DFT results

* RbLi₂Sb (Amm2): SevenNet-0 (machine-learned potential) unit-cell volume 240.7 Å³, number of atoms in the cell 8
* MgCdO2 (R3m): MACE-MPA-0 (machine-learned potential) unit-cell volume (hexagonal axes) 174.2 Å³, number of atoms in the cell 12
* Ge₂Sc₂SeTe₄ (Cm): DFT (PBEsol) unit-cell volume 484.5 Å³, number of atoms in the cell 18, volume per atom 26.92 Å³
* NbMn₂ Laves phase: r2SCAN meta-GGA unit-cell volume (Z = 4) 176.6 Å³
* SrAl₂S₄ (I422): MS1 unit-cell volume 338.5 Å³, number of formula units Z 2
* CsPbBr₃ (Pnma): MACE-MPA-0 (machine-learned potential) unit-cell volume 816.4 Å³, number of formula units Z 4
* HfTiVSi2Ge (Pmmn): r2SCAN meta-GGA unit-cell volume (12 atoms) 183.3 Å³
* K₃SbS₂Se₂ (Fmm2): PET-OMAD-S+D3(BJ) (machine-learned potential) unit-cell volume 877.7 Å³, number of atoms in the cell 32
* HfPtSe₄ (P2/m): MACE-MPA-0+D3(BJ) (machine-learned potential) unit-cell volume (Z = 1) 136.3 Å³, volume per atom 22.72 Å³
* NaInF2Cl2 (P4/mmm): DFT (PBEsol) unit-cell volume (6 atoms) 137.3 Å³, volume per atom 22.88 Å³
* HfZrZnIn (I4/mmm): DFT (PBEsol) unit-cell volume 308.1 Å³, number of formula units Z 4, volume per atom 19.25 Å³
* K₂Zn₂Si₈O₁₉ (C2): r2SCAN meta-GGA unit-cell volume 832.0 Å³, number of formula units Z 2